Compound; Symmetry; Method; Result
orthorhombic Cr₅V₅P₆; Amm2; r2SCAN; net magnetic moment 9.77 μB/formula unit
hexagonal NbTi₃N₄; P6₃/mmc; r2SCAN; total spin moment 0.00 μB/formula unit
tetragonal W₄Ti₃B₈; P4₂mc; r2SCAN; magnetic moment 0.00 μB/formula unit
monoclinic TcO(SO₄)·H₂O; C2/m; r2SCAN; net moment 0.00 μB per formula unit